Simulation summary

Crystal; Symmetry; System; Method; Result
ordered Sn0.5Ge0.5O2; No. 65; periodic 1/1 multilayer; r2SCAN; "G_Hill 118.9 GPa; Hill Young's modulus E_H 304.3 GPa; Voigt-Reuss-Hill Poisson ratio ν_VRH 0.280; isotropic aggregate V_P 7.679 km/s; transverse elastic wave velocity in the polycrystal 4.246 km/s; Θ_D (elastic) 638.9 K"
cesium gallium bismuth hydride (CsGaBiH); No. 156; -; LDA; "G_Hill 15.82 GPa; Hill Young's modulus E_H 39.95 GPa; elastic stiffness constant C11 64.03 GPa; elastic stiffness constant C12 20.56 GPa; elastic stiffness constant C13 15.87 GPa; elastic stiffness constant C33 33.56 GPa"
HfTiMoNi intermetallic; No. 99; -; PET-OMat-S (machine-learned potential); "G_Hill 45.52 GPa; Hill Young's modulus E_H 124.3 GPa; elastic stiffness constant C11 229.5 GPa; elastic stiffness constant C12 141.0 GPa; elastic stiffness constant C13 96.42 GPa; elastic stiffness constant C33 255.2 GPa"
potassium scandium oxide (KScO2); No. 194; at 10 GPa; PBEsol; "G_Hill 81.57 GPa; Hill Young's modulus E_H 207.2 GPa; elastic stiffness constant C11 281.5 GPa; elastic stiffness constant C12 99.41 GPa; elastic stiffness constant C13 80.23 GPa"
ordered Mo0.5W1.5CrPdN; No. 69; -; MACE-MPA-0 (machine-learned potential); "G_Hill 99.70 GPa; Hill Young's modulus E_H 267.4 GPa; maximum zone-centre vibrational frequency of the computational cell 718.8 cm⁻¹; mixing enthalpy with respect to P4/mmm Mo2CrPdN and P4/mmm W2CrPdN -0.354 meV/atom; Voigt-Reuss-Hill Poisson ratio ν_VRH 0.341; isotropic aggregate V_P 5.737 km/s"
Br2Cs2I2Pt; No. 25; -; PBEsol; "G_Hill 5.39 GPa; Hill Young's modulus E_H 13.47 GPa; maximum zone-centre vibrational frequency of the computational cell 211.4 cm⁻¹; Voigt-Reuss-Hill Poisson ratio ν_VRH 0.249; isotropic aggregate V_P 1.858 km/s; transverse elastic wave velocity in the polycrystal 1.074 km/s"
magnesium indium selenide (Mg2In2Se5); No. 164; -; PET-MAD-S 1.6+D3(BJ) (machine-learned potential); "G_Hill 18.37 GPa; Hill Young's modulus E_H 47.96 GPa; elastic stiffness constant C11 82.02 GPa; elastic stiffness constant C12 35.97 GPa; elastic stiffness constant C13 16.74 GPa; elastic stiffness constant C33 70.94 GPa"
ordered USi0.5Ge0.5O4; No. 82; -; MACE-MPA-0 (machine-learned potential); "G_Hill 64.02 GPa; Hill Young's modulus E_H 172.4 GPa; maximum zone-centre vibrational frequency of the computational cell 770.4 cm⁻¹; mixing enthalpy with respect to I41/a UGeO4 and I41/a USiO4 4.401 meV/atom; Voigt-Reuss-Hill Poisson ratio ν_VRH 0.347; isotropic aggregate V_P 5.771 km/s"
scandium gallium gold oxide (ScGaAu2O6); No. 10; -; MACE-MPA-0 (machine-learned potential); "G_Hill 45.63 GPa; Hill Young's modulus E_H 121.2 GPa; maximum zone-centre vibrational frequency of the computational cell 687.8 cm⁻¹; mixing enthalpy with respect to Cmmm ScAuO3 and Cmmm GaAuO3 16.16 meV/atom; Voigt-Reuss-Hill Poisson ratio ν_VRH 0.328; isotropic aggregate V_P 4.782 km/s"
W3Mo3Al2; Pmm2; -; MACE-MPA-0 (machine-learned potential); "G_Hill 122.2 GPa; Hill Young's modulus E_H 320.9 GPa; Voigt-Reuss-Hill Poisson ratio ν_VRH 0.314; isotropic aggregate V_P 6.108 km/s; transverse elastic wave velocity in the polycrystal 3.184 km/s; Θ_D (elastic) 426.4 K"
CoPt2Al4 intermetallic; No. 166; -; MACE-MPA-0 (machine-learned potential); "G_Hill 70.19 GPa; Hill Young's modulus E_H 183.5 GPa; elastic stiffness constant C11 263.5 GPa; elastic stiffness constant C12 117.9 GPa; elastic stiffness constant C13 101.8 GPa; elastic stiffness constant C33 257.5 GPa"
ordered Na1.5Li0.5BF5; No. 12; -; PBEsol; "G_Hill 15.20 GPa; Hill Young's modulus E_H 38.58 GPa; maximum zone-centre vibrational frequency of the computational cell 1074 cm⁻¹; Voigt-Reuss-Hill Poisson ratio ν_VRH 0.269; isotropic aggregate V_P 4.535 km/s; transverse elastic wave velocity in the polycrystal 2.549 km/s"